Simulation summary

[r2SCAN] Ba2Mg3Sr [P4/mmm]: (ρλ)_max (worst transport axis) = 25.9 ×10⁻¹⁶ Ω m²
[r2SCAN] PdRh2Sn4 [C2/m]: (ρλ)_max (worst transport axis) = 31.3 ×10⁻¹⁶ Ω m²
[r2SCAN] AlIn4Mg3 [I4/mmm]: (ρλ)_max (worst transport axis) = 12.0 ×10⁻¹⁶ Ω m²
[r²SCAN+U] AcMn3O12Ra4 [R-3m]: (ρλ)_max (worst transport axis) = 150 ×10⁻¹⁶ Ω m², charge-current spin polarization Pj = 97 %
[r²SCAN+rVV10] AgAu2GaTe4 [I-42m]: (ρλ)_max (worst transport axis) = 26.7 ×10⁻¹⁶ Ω m²
[r2SCAN] ordered SrRh2Sb0.5As1.5 [P-4m2]: (ρλ)_max (worst transport axis) = 47.6 ×10⁻¹⁶ Ω m², charge-current spin polarization Pj = 9 %
[r2SCAN] Pt2Si3 [Pnma]: (ρλ)_max (worst transport axis) = 111 ×10⁻¹⁶ Ω m²
[r2SCAN] AuLa3Ru2 [P4/mmm]: (ρλ)_max (worst transport axis) = 25.0 ×10⁻¹⁶ Ω m²
[r2SCAN] B7MnSc3 [Cmcm]: (ρλ)_max (worst transport axis) = 53.1 ×10⁻¹⁶ Ω m²
[r2SCAN] Ti2AuAl3 [P63/mmc]: (ρλ)_max (worst transport axis) = 29.3 ×10⁻¹⁶ Ω m², charge-current spin polarization Pj = -32 %
[r2SCAN] MgPtTi [P-3m1]: (ρλ)_max (worst transport axis) = 28.9 ×10⁻¹⁶ Ω m²
[r²SCAN+rVV10] Ce6S12U [R-3]: (ρλ)_max (worst transport axis) = 433 ×10⁻¹⁶ Ω m², charge-current spin polarization Pj = 100 %
[r2SCAN] BaMg9Zn3 [C2/m]: (ρλ)_max (worst transport axis) = 25.0 ×10⁻¹⁶ Ω m²
[r2SCAN] CuNi2Si4 [R-3m]: (ρλ)_max (worst transport axis) = 32.3 ×10⁻¹⁶ Ω m²
[r2SCAN] AlLa2Ru2 [Immm]: (ρλ)_max (worst transport axis) = 26.1 ×10⁻¹⁶ Ω m²
[r2SCAN] CuNi4P3Y2 [P-4m2]: (ρλ)_max (worst transport axis) = 34.9 ×10⁻¹⁶ Ω m²
[r2SCAN] CuRhS4V [Imma]: (ρλ)_max (worst transport axis) = 50.7 ×10⁻¹⁶ Ω m², charge-current spin polarization Pj = 51 %
[r2SCAN] Ca2InRh4Sb3 [P-4m2]: (ρλ)_max (worst transport axis) = 27.0 ×10⁻¹⁶ Ω m²
[r2SCAN] Ir6Sc5Y [Cmmm]: (ρλ)_max (worst transport axis) = 32.3 ×10⁻¹⁶ Ω m²
[r2SCAN] Au2PtSn8 [C2/m]: (ρλ)_max (worst transport axis) = 18.6 ×10⁻¹⁶ Ω m²
[r2SCAN] PdSbZr2 [P21/m]: (ρλ)_max (worst transport axis) = 31.9 ×10⁻¹⁶ Ω m²
[r2SCAN] Bi2CNZr4 [P-3m1]: (ρλ)_max (worst transport axis) = 28.1 ×10⁻¹⁶ Ω m²
[r2SCAN] CaCu2Ge2Mg2 [R-3m]: (ρλ)_max (worst transport axis) = 35.4 ×10⁻¹⁶ Ω m²
[r2SCAN] Cu2GaLa2 [Cmmm]: (ρλ)_max (worst transport axis) = 20.3 ×10⁻¹⁶ Ω m²
[r2SCAN] MgZrPd2Zn2 [P-3m1]: (ρλ)_max (worst transport axis) = 12.4 ×10⁻¹⁶ Ω m²
[r2SCAN] Ge2Pt [P-1]: (ρλ)_max (worst transport axis) = 33.8 ×10⁻¹⁶ Ω m²
[r2SCAN] In3LaMgRu [Pmma]: (ρλ)_max (worst transport axis) = 25.1 ×10⁻¹⁶ Ω m²
[r2SCAN] In7La3Zn4 [C2/m]: (ρλ)_max (worst transport axis) = 26.6 ×10⁻¹⁶ Ω m²
[r2SCAN] α-ThSi2-type Ge2La: (ρλ)_max (worst transport axis) = 20.7 ×10⁻¹⁶ Ω m²
[r2SCAN] Al4Nb2Zr [I4/mmm]: (ρλ)_max (worst transport axis) = 54.5 ×10⁻¹⁶ Ω m²
[r2SCAN] Cu2Mg2Pd3 [C2/m]: (ρλ)_max (worst transport axis) = 10.9 ×10⁻¹⁶ Ω m²
[r2SCAN] Ti12SnBi3 [Pmmm]: (ρλ)_max (worst transport axis) = 22.4 ×10⁻¹⁶ Ω m², charge-current spin polarization Pj = 34 %